First-principles data

Cu2HgSnSeS3 (space group Cm, no. 8) by Boltzmann equation in r²SCAN -> fractional contribution of intermode tunnelling to κph at T = 300 K from the phonon Boltzmann equation in r2SCAN 5.08 %, average frequency-normalised phonon linewidth at 300 K (Boltzmann transport, r2SCAN) 3.70 %
BaGe4O9 (space group P321) by Boltzmann equation in r²SCAN -> fractional contribution of intermode tunnelling to κph at T = 300 K from the phonon Boltzmann equation in r2SCAN 15.35 %, average frequency-normalised phonon linewidth at 300 K (Boltzmann transport, r2SCAN) 1.36 %